Calculated properties

r²SCAN run on Li6BeI8 [Fm-3m], (110) surface finished: surface energy σ = 0.04 J/m^2
r²SCAN run on tetragonal Mn3Ge [I4/mmm] finished: N_3d(EF) of Mn in states/(eV·Mn atom) = 0.55, N_4s(EF) of Ge in states/(eV·Ge atom) = 0.005, N_4p(EF) of Ge in states/(eV·Ge atom) = 0.12
PBEsol run on Sn2In3PdCa3(10-10) [P-62m, No. 189], thickness t = 6.5 Å finished: DOS near EF (about ±0.2 eV) = 0.875 states/eV per atom
HSE06 run on AgGe2TeSe2 [Cmc21, No. 36] finished: calculated Eg (with SOC) = 0.00 eV
HSE06 run on Na3SeO4H [P-43m, No. 215] finished: calculated band-gap energy = 4.21 eV
r²SCAN run on Pt2Ni [P63/mmc, No. 194] finished: total magnetic moment per atom = 0.00 μB/atom
r²SCAN with HSE06's shift run on amorphous germanium-tellurium-selenium (33 at.% Ge, 14 at.% Te and 53 at.% Se) (remark: a learned potential made the glass; this method failed a lab check: Tauc gap, between like materials) finished: calculated Tauc band gap = 1.28 eV
r²SCAN run on SnPdNb2 [P21/m, No. 11] finished: C_abs/V of a small sphere in water (400–700 nm) = 13 μm²/μm³, C_abs/V of a small sphere in water (700–1350 nm) = 3.6 μm²/μm³
r²SCAN run on AuPd12Cr3 [P4/mmm, No. 123] finished: largest spin magnetic moment in an atom-centered sphere = 3.44 Bohr magnetons
r²SCAN+rVV10 run on NbSe2(0001) (P63/mmc) on Ta2Se(001) (P4/nmm) finished: ideal work of separation = 0.556 J/m^2, d_min (film–substrate) = 3.27 Å, junction contact potential = 2.03 eV
HSE06 run on CuBaGe3 [I4mm, No. 107], constrained to the BaAuGe3 lattice (remark: without LO-TO splitting) finished: top zone-centre optical mode = 201 cm-1
r²SCAN+rVV10 with HSE06 band edges run on Fm-3m Co2MnSi(111) on I41/a SrWO4(112) (remark: this method failed a lab check: a barrier's change between two metals on one substrate) finished: Schottky barrier Φn = 1.19 eV, Schottky barrier Φp = 4.76 eV